First-principles data

compound  space group  theory  result  measured
chalcopyrite CdGeAs2  -  GW (G0W0@HSE06)  calculated minimum direct energy gap 0.62 eV; quasiparticle weight at the valence band maximum 0.76; quasiparticle renormalization factor Z at the CBM 0.77; calculated energy gap including spin-orbit interaction 0.58 eV; calculated lowest direct energy gap with spin–orbit effects 0.58 eV  band gap 0.55 eV (chalcopyrite), band gap 0.53 eV (chalcopyrite, 298 K)
MnScInAlO6  P3m1  hybrid DFT (HSE06)  calculated minimum direct energy gap 2.86 eV  -
AcUN3  Pm-3m  hybrid DFT (HSE06)  calculated minimum direct energy gap 2.11 eV; calculated energy gap including spin-orbit interaction 1.38 eV; calculated lowest direct energy gap with spin–orbit effects 1.90 eV  -
Rb2PaO4  I4/mmm  hybrid DFT (HSE06)  calculated minimum direct energy gap 0.94 eV  -
C24H16Cl4Hg2N6  P-1  hybrid DFT (HSE06)  calculated minimum direct energy gap 3.11 eV; calculated energy gap including spin-orbit interaction 3.11 eV; calculated lowest direct energy gap with spin–orbit effects 3.11 eV  -
C20H23N3O6S2  P1  hybrid DFT (HSE06)  calculated minimum direct energy gap 1.60 eV; calculated energy gap including spin-orbit interaction 1.50 eV  -
NaMgSnCl6  P-31c  r2SCAN+rVV10  calculated minimum direct energy gap 2.52 eV; calculated energy gap including spin-orbit interaction 0.31 eV  -
InGa2UBr8  P2/m  hybrid DFT (HSE06)  calculated minimum direct energy gap 1.15 eV  -
Pb3Zn3WO6(PO4)2  P321  hybrid DFT (HSE06)  calculated minimum direct energy gap 4.57 eV; calculated energy gap including spin-orbit interaction 4.36 eV; calculated lowest direct energy gap with spin–orbit effects 4.44 eV  -
La3WO7  P21/m  hybrid DFT (HSE06)  calculated minimum direct energy gap 1.55 eV  -
GdTaO4  C2/c  hybrid DFT (HSE06)  calculated minimum direct energy gap 5.83 eV  -
NaHg2MnCl8  P-1  hybrid DFT (HSE06)  calculated minimum direct energy gap 2.14 eV; calculated energy gap including spin-orbit interaction 1.90 eV  -